First-principles data

compound & space group & system & functional & remark & result \\
\hline
BaCo2(PO4)2 & P-3 & - & r2SCAN+U & - & zz component of the Ba electric-field-gradient tensor in its principal axis system -1.66 ×10²¹ V/m²; Ba-site field-gradient asymmetry parameter 0.00; absolute value of the nuclear quadrupole coupling constant of barium 9.47 MHz; highest-frequency Ba NQR line 4.74 MHz; zz component of the Co electric-field-gradient tensor in its principal axis system 2.06 ×10²¹ V/m²; Co-site field-gradient asymmetry parameter 0.00 \\
C6H5Cl2NO & P21/c & - & r2SCAN+rVV10 & - & average C Bader charge 0.40 e; average H Bader charge 0.23 e; average O Bader charge -1.17 e; average N Bader charge -1.37 e; average Cl Bader charge -0.51 e \\
Rb4B9S9 & P-1 & - & r2SCAN meta-GGA & - & elastic stiffness C24 0.8 GPa; elastic stiffness C25 0.1 GPa; elastic stiffness C26 4.8 GPa; elastic stiffness C34 3.4 GPa; elastic stiffness C35 2.1 GPa; elastic stiffness C36 -0.7 GPa \\
ordered Hg0.25Cd0.75S0.875Se0.125 & P3m1 & - & r2SCAN0 & - & reflectance (589 nm) 17.82 %; 589 nm refractive index 2.461; imaginary part of the refractive index at 589 nm 0.004; 193 nm refractive index 2.388; imaginary part of the refractive index at 193 nm 1.253 \\
La3AgSnS7 & P63 & - & r2SCAN meta-GGA & - & occupied Sn 5s band center relative to the valence band maximum -8.29 eV; n(Sn 5p) per atom summed over filled states 2.0; n(S 3p) per atom summed over filled states 4.7; occupied S 3p band center relative to the valence band maximum -2.03 eV \\
SrBi6O4(PO4)4 & P-1 & Sr(Bi), Wyckoff position 2i (0.44, 0.79, 0.08) & r2SCAN with HSE06 band edges & further charges may be stable & zero-phonon transition energy for electron capture by the q = 0 defect 4.09 eV; Franck–Condon shift for electron capture at charge 0 1.31 eV; mean energy of the phonons coupled to electron capture by a center of charge 0 42 meV; lower bound on the Huang–Rhys factor S for electron capture in charge state 0 31.7; classical barrier for nonradiative electron capture in the 0 charge state 1.46 eV; luminescence peak if a centre of charge 0 captures an electron radiatively 2.77 eV \\
Ag-Au-Bi compound AgAu5Bi & P4/mmm & - & r2SCAN meta-GGA & - & average interband contribution to Im(ε) in the 800–2500 nm range 44 \\
Nb-Sn compound NbSn3 & Imm2 & - & r2SCAN meta-GGA & - & average volume per atom 23.4 Å³ per atom \\
PbTi(PO4)2 & C2/c & holes & r2SCAN+SOC & - & thermoelectric power at 600 K and a carrier density of 1e+18 cm⁻³ 763 μV K⁻¹; thermoelectric power at 600 K and a carrier density of 1e+19 cm⁻³ 565 μV K⁻¹; thermoelectric power at 600 K and a carrier density of 1e+20 cm⁻³ 366 μV K⁻¹; thermoelectric power at 600 K and a carrier density of 1e+21 cm⁻³ 170 μV K⁻¹ \\
AuCdSb (gold cadmium antimonide) & F-43m & - & r2SCAN meta-GGA & - & small-sphere absorption in water over the 400–700 nm range 9.6 μm²/μm³; small-sphere absorption in water over the 700–1350 nm range 6.2 μm²/μm³ \\
Cd2ZnSeTe2 & I-4m2 & +3.6% shear deformation between [001] and [100] & DFT (PBEsol) & - & minimum optical phonon frequency ω_min at the Γ point (imaginary modes negative) 37.36 1/cm \\
CsPtHCl6 & P1 & - & HSE06 hybrid DFT & - & theoretical minimum direct band gap 2.92 eV; theoretical Eg (with SOC) 2.82 eV; theoretical minimum direct band gap with spin-orbit coupling 2.95 eV \\